PtRb2H4 (space group P42/mnm)
functional: r2SCAN shifted to the HSE06 gap + SOC
refractive index extrapolated to infinite wavelength: 1.74
electronic dielectric constant: 3.01
index of refraction at 589 nm: 1.79
double refraction at long wavelengths: 0.005
birefringence Δn at 589 nm: 0.005
Abbe number: 19

NiMn3 (space group Pmmn)
functional: r²SCAN
resistivity × MFP, worst axis: 101 ×10⁻¹⁶ Ω m²

Y2BiO2 (space group I4/mmm)
functional: r2SCAN+D4
average volume per atom: 20.0 Å3/atom

KVCO7P (space group P21)
functional: r2SCAN+U
average Bader volume per K atom: 21.3 Å^3
average Bader volume per V atom: 7.0 Å^3
average Bader volume per C atom: 3.1 Å^3
average Bader volume per P atom: 2.7 Å^3
average Bader volume per O atom: 15.5 Å^3

strontium phosphide (space group Ia-3)
functional: r2SCAN+rVV10
distance to the convex hull: 28 meV atom⁻¹
atomization energy per atom: 3.83 eV atom⁻¹
mass per unit volume: 3.02 g/cm3
expt.: Sr3P2 (phase not stated): density 2.68 g/cm³

Mo2SnO8 (space group P21/c)
functional: HSE06
calculated direct band gap: 2.90 eV

ordered Fe3Sn0.5Ge0.5 (space group P4/mmm), on the lattice of Fe6GaGe
functional: HSE06
remark: doubtful: it relaxed to a cell whose proportions differ from the given one's by over 8%
DOS within ~0.2 eV of E_F: 0.332 states/eV per atom
spin polarisation near the Fermi level: -27.77 %
maximum atom-resolved spin moment: 3.087 μ_B

TiHfSe3Te (space group Pm), atomically thin sheet, 1 layer
functional: r2SCAN+D3(BJ)
cleaving energy: 0.36 J/m²